cubic CuZnCr₄Se₈ (F-43m), at 300 K by r²SCAN (remark: metallic, and in good metals electrons carry most of the heat; the lattice part leaves out scattering by electrons, so may be too high) -> phonon thermal conductivity 11 W/m-K, κL (isotopically pure) 11 W/m-K, lattice thermal conductivity of a polycrystal with 100 nm grains 5.2 W/m-K, lattice thermal diffusivity 5.5 mm²/s, isochoric heat capacity Cv 1.90 MJ/(m³ K), heat-capacity-weighted relative anharmonic linewidth (% of phonon frequency) 0.67
tetragonal Sc₄TiNi₅(112) slab (P4/mmm), no spin by r²SCAN -> surface energy γ 1.65 J m⁻²
orthorhombic GeVF₄ (Pmn2₁) by r²SCAN+U -> V–F nearest-neighbor distance 2.01 angstrom, Ge–F nearest-neighbor distance 2.03 angstrom
trigonal MgHgSe₂ (P3m1), electrons in the conduction band by r²SCAN with spin–orbit coupling (remark: The undoped crystal's own electrons and holes change the coefficient by 10 μV/K or more up to 10¹⁸ per cm³ at 900 K, and the second set's often at heavier doping and lower temperature too. Those values hang on the gap, and on giving electrons and holes the same relaxation time. r2SCAN usually makes a gap too narrow. HSE06 gives these bands a gap of 1.03 eV) -> S (600 K, doping 1e+18 cm⁻³) -286 μV/K, S (600 K, doping 1e+19 cm⁻³) -122 μV/K
Na3SmDy2Se6 (C2/m) by r²SCAN+rVV10 -> DOS effective mass md* of the conduction band 1.3 m0, effective conduction band density of states (300 K) 3.6e+19 cm^-3, CB1–CB2 separation 0.49 eV, mh* 0.82 m0, m*_DOS,h 1.5 m0, valence-band effective DOS at 300 K 4.7e+19 cm^-3
trigonal Si₉C₉F (P-3m1) by r²SCAN+rVV10 -> E_hull (compound itself excluded from the hull) 34 meV per atom
MgHg4Te5 (Cm), Sb substituting for Te (site 5 of 5), 1 in 15 by r²SCAN -> cell parameter a 15.33 angstrom, unit-cell edge length b 4.619 angstrom, unit-cell edge length c 11.33 angstrom, average distance from the dopant site to its 4 nearest neighbors 2.738 angstrom, relative change in mean atomic volume -0.360 %
orthorhombic KGdMnSe₃ (Cmcm) by r²SCAN+rVV10 shifted to the HSE06 gap -> direct absorption onset at α = 1 μm⁻¹ 3.12 eV, computed E_onset − Eg 0.27 eV, direct absorption onset at α = 10 μm⁻¹ 3.31 eV, optical absorption coefficient for vertical transitions at a wavelength of 589 nm 0.00 per μm, ideal solar cell efficiency for a 0.5 μm thick absorber with direct absorption only 3.3 %
orthorhombic FeGaAl (Pmmm) by r²SCAN -> V/N 15.4 Å³/atom
Dy2Te4O11 (C2/c) by HSE (remark: 4f levels left out) -> computed smallest direct band-gap energy Eg,dir 4.73 eV, computed band gap with SOC 4.60 eV, computed SOC-corrected minimum direct gap 4.70 eV
tetragonal Sr₄LaSe₅ (I4/mmm) by r²SCAN+rVV10 -> worst-axis ρ0λ 390 ×10⁻¹⁶ Ω m²
CdTe (P6422), Li on Cd's site by DD-RSH-CAM -> transition level ε(0/−) measured from the VBM 0.01 eV, transition level ε(0/−) measured down from the CBM 1.12 eV [experiment: CdTe (F-43m): defect level above the valence band = 0.058 eV (for Li, acceptor), defect level above the valence band = 57.8 meV, or 0.0578 eV (for Li, acceptor, substitutional, photoluminescence)]